Crystal; Symmetry; System; Functional; Remark; Result
SnHfS3Se; Pm, No. 6; -; MS0; doubtful; hole mass (harmonic mean over directions) 0.621 m_e
Fe4Al3B2; P4/mmm; Si substituting for Al (next to 2 Al, 4 B and 8 Fe), 1 in 12; r²SCAN; -; "lattice constant a 8.000 Å; lattice constant c 2.767 Å; mean distance from the doped site to its 14 nearest neighbours 2.406 Å; change in volume per atom -0.402 %"
Cs7Fe4F15; P21/c; -; r2SCAN+U; -; "electron density of states mass 0.52 m_e; effective density of conduction states at 300 K 9.3e+18 per cm³; distance to the next conduction band of its spin 0.27 eV; hole density of states mass 27 m_e; effective density of valence states at 300 K 3.5e+21 per cm³; distance to the next valence band of its spin 0.00 eV"
Be2SrN2(100); I4/mcm, No. 140; 11.2 Å thin film; TASK; -; surface electron affinity 1.44 eV